Simulation summary

## Sr2Mn2P2N (C2/m, No. 12)
r2SCAN results
mean Bader basin volume (Sr): 18.2 Å³
mean Bader basin volume (Mn): 12.3 Å³
mean Bader basin volume (P): 28.3 Å³
mean Bader basin volume (N): 15.6 Å³

## W3MoAl (C2/m)
r2SCAN results
mean Bader basin volume (W): 17.8 Å³
mean Bader basin volume (Mo): 16.1 Å³
mean Bader basin volume (Al): 8.4 Å³

## Cs9Fe2O8 (C2/c, No. 15)
r2SCAN+U results
mean Bader basin volume (Cs): 35.6 Å³
mean Bader basin volume (Fe): 9.7 Å³
mean Bader basin volume (O): 18.1 Å³

## BaScMgPt2 (I-4m2)
r2SCAN results
mean Bader basin volume (Ba): 26.0 Å³
mean Bader basin volume (Sc): 12.4 Å³
mean Bader basin volume (Mg): 6.9 Å³
mean Bader basin volume (Pt): 36.1 Å³

## SrMgAg2Al (I-4m2, No. 119)
r2SCAN results
mean Bader basin volume (Sr): 20.6 Å³
mean Bader basin volume (Mg): 8.0 Å³
mean Bader basin volume (Ag): 34.2 Å³
mean Bader basin volume (Al): 19.9 Å³

## Pd3AuTe6 (R3, No. 146)
r2SCAN+rVV10 results
mean Bader basin volume (Pd): 18.6 Å³
mean Bader basin volume (Au): 22.6 Å³
mean Bader basin volume (Te): 29.1 Å³

## CaY2Ni4Ga2 (C2/m, No. 12)
r2SCAN results
mean Bader basin volume (Ca): 14.3 Å³
mean Bader basin volume (Y): 16.5 Å³
mean Bader basin volume (Ni): 18.7 Å³
mean Bader basin volume (Ga): 19.8 Å³

## Pd8InSe2 (Cm, No. 8)
r2SCAN results
mean Bader basin volume (Pd): 16.4 Å³
mean Bader basin volume (In): 15.7 Å³
mean Bader basin volume (Se): 15.9 Å³

## Y2NiAg (P21/m, No. 11)
r2SCAN results
mean Bader basin volume (Y): 17.3 Å³
mean Bader basin volume (Ni): 25.7 Å³
mean Bader basin volume (Ag): 28.9 Å³

## Cs2NaInH6 (Fm-3m, No. 225)
r2SCAN results
mean Bader basin volume (Cs): 34.9 Å³
mean Bader basin volume (Na): 10.6 Å³
mean Bader basin volume (In): 17.1 Å³
mean Bader basin volume (H): 12.7 Å³

## Mg2MoO4 (P4122, No. 91)
r2SCAN+U results
mean Bader basin volume (Mg): 4.9 Å³
mean Bader basin volume (Mo): 10.5 Å³
mean Bader basin volume (O): 14.6 Å³

## La3PdAg (P-1, No. 2)
r2SCAN results
mean Bader basin volume (La): 27.7 Å³
mean Bader basin volume (Pd): 29.4 Å³
mean Bader basin volume (Ag): 32.5 Å³

## PbY2CoO6 (P21/c, No. 14)
r2SCAN+U results
mean Bader basin volume (Pb): 13.3 Å³
mean Bader basin volume (Y): 12.5 Å³
mean Bader basin volume (Co): 9.2 Å³
mean Bader basin volume (O): 13.2 Å³

## Pt2Zn13 (P-1, No. 2)
r2SCAN results
mean Bader basin volume (Pt): 20.4 Å³
mean Bader basin volume (Zn): 13.6 Å³

## MnZr4Se8 (C2/m)
r2SCAN results
mean Bader basin volume (Mn): 12.3 Å³
mean Bader basin volume (Zr): 13.7 Å³
mean Bader basin volume (Se): 30.7 Å³

## CaAg4Au8 (I4/mmm, No. 139)
r2SCAN results
mean Bader basin volume (Ca): 14.4 Å³
mean Bader basin volume (Ag): 15.9 Å³
mean Bader basin volume (Au): 21.2 Å³

## Ba2Cu2UTe5 (C2/m, No. 12)
r2SCAN+rVV10 results
mean Bader basin volume (Ba): 28.1 Å³
mean Bader basin volume (Cu): 16.0 Å³
mean Bader basin volume (U): 22.5 Å³
mean Bader basin volume (Te): 40.1 Å³

## In4GaBi (P4/mmm, No. 123)
r2SCAN results
mean Bader basin volume (In): 25.6 Å³
mean Bader basin volume (Ga): 22.8 Å³
mean Bader basin volume (Bi): 31.8 Å³

## BaIn6Br8 (P-3)
r2SCAN+rVV10 results
mean Bader basin volume (Ba): 29.3 Å³
mean Bader basin volume (In): 28.4 Å³
mean Bader basin volume (Br): 36.6 Å³

## Ba2In6Ge3 (P-62m, No. 189)
r2SCAN results
mean Bader basin volume (Ba): 29.1 Å³
mean Bader basin volume (In): 27.5 Å³
mean Bader basin volume (Ge): 29.6 Å³

## W2Rh5Pt (Amm2, No. 38)
r2SCAN results
mean Bader basin volume (W): 13.0 Å³
mean Bader basin volume (Rh): 14.3 Å³
mean Bader basin volume (Pt): 16.4 Å³

## ZnCr2GeO6 (R3, No. 146)
r2SCAN+U results
mean Bader basin volume (Zn): 8.9 Å³
mean Bader basin volume (Cr): 7.7 Å³
mean Bader basin volume (Ge): 6.3 Å³
mean Bader basin volume (O): 11.2 Å³

## LaSc2MgPt2 (P-3m1, No. 164)
r2SCAN results
mean Bader basin volume (La): 23.9 Å³
mean Bader basin volume (Sc): 12.2 Å³
mean Bader basin volume (Mg): 7.2 Å³
mean Bader basin volume (Pt): 38.3 Å³

## Pr5Rh4Sn10 (P4/mbm, No. 127)
r2SCAN results
mean Bader basin volume (Pr): 22.3 Å³
mean Bader basin volume (Rh): 22.6 Å³
mean Bader basin volume (Sn): 26.4 Å³